Computed values

GeS$_2$Sr in P2$_1$/c, #14 by r2SCAN+rVV10 → density 3.83 g/cm³, energy above competing phases 47 meV/atom, cohesive energy 4.44 eV/atom